| formula | symmetry | case | method | average Hubbard interaction ⟨U⟩ by the linear-response (LR) method [eV] | average metal–ligand intersite Hubbard V from linear response [eV] | d-state share of the valence band edge calculated with PBEsol+U+V [%] |
|---|---|---|---|---|---|---|
| BaHf3V8O24 | P-1 | element: V | PBEsol+U+V | 6.48 | 1.39 | 38 |